Simulation summary

| Formula | Symmetry | Method | Result |
|---|---|---|---|
| TiRhAg2 | I4/mmm, tetragonal | MACE-MPA-0 (machine-learned potential) | conventional cell volume 127.9 Å³; number of atoms in the cell 8 |
| MgAl | R-3m, rhombohedral | PET-OMat-S (machine-learned potential) | conventional cell volume (hexagonal axes) 116.6 Å³; number of formula units Z 3 |
| Sc3Zr | Pm-3m, cubic | GGA-PBE | conventional cell volume (4 atoms) 95.52 Å³ |
| AgMnBr6 | C2/m, monoclinic | r2SCAN+U+rVV10 | conventional cell volume (16 atoms) 461.8 Å³ |